Computed values

ZnSnGe$_2$N$_4$ (Cm) was studied in r2SCAN, where its cell volume equals 215.9 Å³ and its number of atoms in the cell equals 16.
Within MACE-MPA-0 (machine-learned potential), La$_2$OS$_2$ (Ibam) is found to have a cell volume (Z = 4) of 449.8 Å³ and a volume per atom of 22.49 Å³.
AgCuC$_8$N$_6$ (Cm) was studied in r2SCAN+D3(BJ) (remark: doubtful: it relaxed to a cell whose proportions differ from the given one's by over 8%), where its cell volume (Z = 2) equals 452.5 Å³.
Within r2SCAN+rVV10, Hg$_2$K$_2$Te$_2$Se (C2/m) is found to have a cell volume (14 atoms) of 480.2 Å³.
Sc2InAlN4 (R-3m) was studied in r2SCAN, where its cell volume (hexagonal axes, 24 atoms) equals 263.4 Å³ and its volume per atom equals 10.98 Å³.
Al$_2$In$_3$P$_2$As$_3$ (Cm) was studied in PET-OMAD-S (machine-learned potential), where its cell volume equals 498.1 Å³, its number of formula units Z equals 2 and its volume per atom equals 24.91 Å³.
Within MACE-MPA-0 (machine-learned potential), Mg$_4$BeSe$_5$ (I$\bar{4}$) is found to have a cell volume of 499.5 Å³ and a number of atoms in the cell of 20.
Within r2SCAN, TiMgN$_2$ (R$\bar{3}$m) is found to have a cell volume (hexagonal axes, 12 atoms) of 117.2 Å³.
GeO$_2$ (I4$_1$/amd) was studied in HSE06, where its cell volume equals 123.7 Å³ and its number of formula units Z equals 4.
Within PET-OMAD-S (machine-learned potential), In2Ga2AlAs5 (I-4m2) is found to have a cell volume of 497.3 Å³ and a number of formula units Z of 2.
W$_3$Ti$_2$Ta$_3$ (Immm) was studied in HISS, where its cell volume equals 268.8 Å³ and its number of atoms in the cell equals 16.
BeTiSi (P6$_3$/mmc) was studied in r2SCAN, where its cell volume equals 75.48 Å³ and its number of atoms in the cell equals 6.
SnInTi$_4$ (P$\bar{6}$m2) was studied in PET-OMAD-S (machine-learned potential), where its cell volume (Z = 1) equals 106.7 Å³ and its volume per atom equals 17.79 Å³.
Within PET-OMat-S (machine-learned potential), ScInGa2N4 (C2/m) is found to have a cell volume of 176.6 Å³ and a number of formula units Z of 2.
Within r2SCAN, Bi$_3$K$_3$Te$_2$SSe$_3$ (Cm) is found to have a cell volume of 773.6 Å³, a number of atoms in the cell of 24 and a volume per atom of 32.23 Å³.
Within PBEsol, ordered Sc$_2$Te$_{0.25}$S$_{0.75}$ (I4mm) is found to have a cell volume (24 atoms) of 505.3 Å³.
Within r2SCAN, Nb2O5 (Pmma) is found to have a cell volume of 174.8 Å³, a number of formula units Z of 2 and a volume per atom of 12.48 Å³.
CdZnHf$_{10}$ (I4/mmm) was studied in HSE06, where its cell volume equals 527.7 Å³ and its number of formula units Z equals 2.
Within r2SCAN, PbZnAg$_2$O$_4$ (I$\bar{4}$) is found to have a cell volume of 246.9 Å³ and a number of formula units Z of 2.
Cu$_4$Au$_4$Ge (I4/mmm) was studied in PBEsol, where its cell volume equals 263.6 Å³ and its number of atoms in the cell equals 18.
Zr$_4$CuLiS$_8$ (F$\bar{4}$3m) was studied in GFN1-xTB (tight binding), where its cell volume equals 1135 Å³ and its number of atoms in the cell equals 56.
RuHgK$_2$Cl$_6$ (Fm$\bar{3}$m) was studied in r2SCAN+rVV10, where its cell volume equals 1053 Å³ and its number of formula units Z equals 4.
CsBiO3 (P-31c) was studied in r2SCAN, where its cell volume equals 406.2 Å³ and its number of formula units Z equals 4.
Si$_8$Ge$_7$C (F$\bar{4}$3m) was studied in PET-OMat-S (machine-learned potential), where its cell volume (64 atoms) equals 1292 Å³.
HoSCl (Pmmn) was studied in rev-vdW-DF2, where its cell volume equals 157.0 Å³ and its number of atoms in the cell equals 6.
Within PBEsol, Al$_3$InNAs$_3$ (Pmm2) is found to have a cell volume (Z = 1) of 158.9 Å³ and a volume per atom of 19.86 Å³.
rock-salt InN (Fm-3m) was studied in GFN1-xTB (tight binding), where its cell volume equals 114.8 Å³ and its number of formula units Z equals 4.
Within PBEsol, NbV3Ni4 (I4mm) is found to have a cell volume (Z = 2) of 196.6 Å³.
Within r2SCAN, Ga2AsS4 (P4/nnc) is found to have a cell volume of 631.7 Å³ and a number of atoms in the cell of 28.
Within LDA, ZrNbF6 (Fm-3m) is found to have a cell volume of 539.0 Å³ and a number of atoms in the cell of 32.
Within MACE-MPA-0 (machine-learned potential), Cr$_2$MnTe$_4$ (C2/m) is found to have a cell volume of 349.4 Å³, a number of atoms in the cell of 14 and a volume per atom of 24.96 Å³.
α-Si$_3$N$_4$ was studied in MACE-MPA-0 (machine-learned potential), where its cell volume (28 atoms) equals 298.0 Å³ and its volume per atom equals 10.64 Å³.